First-principles data

SiSn in P63mc was studied in GFN1-xTB (tight binding), where its unit cell volume equals 109.9 Å³ and its number of formula units Z equals 2.
Within SCAN, LiGe in Immm is found to have a unit cell volume of 154.4 Å³, a number of atoms in the cell of 8 and a volume per atom of 19.30 Å³.
InAgGeSe4 in I-4 was studied in r2SCAN meta-GGA, where its unit cell volume equals 374.2 Å³ and its number of atoms in the cell equals 14.
Within DFT (PBEsol), GdLa6Se8 in Fm-3m is found to have a unit cell volume of 1721 Å³, a number of atoms in the cell of 60 and a volume per atom of 28.69 Å³.
NbW2Mo in Fm-3m was studied in r2SCAN meta-GGA, where its unit cell volume (Z = 4) equals 260.1 Å³.
Within DFT (PBEsol), Al2SiO5 in Cmcm is found to have a unit cell volume (Z = 4) of 295.9 Å³.
WMg6SO12 in R-3 was studied in r2SCAN meta-GGA, where its unit cell volume (hexagonal axes) equals 605.1 Å³ and its number of formula units Z equals 3.
Within r²SCAN+rVV10, Ta3TiS6 in Cmcm is found to have a unit cell volume of 710.8 Å³ and a number of formula units Z of 4.
Within PET-MAD-S 1.6+D3(BJ) (machine-learned potential), CdSnO3 (cadmium metastannate) in R32 is found to have a unit cell volume (hexagonal axes) of 383.6 Å³, a number of atoms in the cell of 30 and a volume per atom of 12.79 Å³.
Within MS2, double perovskite barium nickel tungstate is found to have a unit cell volume of 521.2 Å³ and a number of atoms in the cell of 40.
Within r²SCAN+rVV10, Pd3Ca4H9 in Immm is found to have a unit cell volume of 369.3 Å³, a number of formula units Z of 2 and a volume per atom of 11.54 Å³.
Within r2SCAN meta-GGA, AuHgSBr in P21/m is found to have a unit cell volume of 229.2 Å³ and a number of formula units Z of 2.
Within r2SCAN meta-GGA, Zn3Au2NiSc3 in P-62m is found to have a unit cell volume of 155.1 Å³ and a number of formula units Z of 1.
tetragonal potassium superoxide in I4/mmm was studied in RPBE, where its unit cell volume (Z = 2) equals 119.0 Å³.
Within PBE+U+D3(BJ)-ATM, SnSc2BaO6 in R32 is found to have a unit cell volume (hexagonal axes) of 405.6 Å³ and a number of atoms in the cell of 30.
Within r2SCAN meta-GGA, Ga2CuAsSe2 in I-4m2 is found to have a unit cell volume of 266.1 Å³, a number of atoms in the cell of 12 and a volume per atom of 22.18 Å³.